DFT results

r²SCAN predicts that GaInS<sub>3</sub> [P6<sub>1</sub>] has a root-mean-square displacement of indium along the c axis at 298 K of 0.118 Å, a r.m.s. amplitude of thermal vibration of In transverse to the c-axis at T = 298 K of 0.114 Å, a root-mean-square displacement of gallium along the c axis at 298 K of 0.105 Å, a r.m.s. amplitude of thermal vibration of Ga transverse to the c-axis at T = 298 K of 0.110 Å, a root-mean-square displacement of sulfur along the c axis at 298 K of 0.109 Å and a r.m.s. amplitude of thermal vibration of S transverse to the c-axis at T = 298 K of 0.112 Å.